Calculated properties

Tl2CaSnTe4 [I-42m] | hybrid DFT (HSE06) | calculated least direct gap 1.02 eV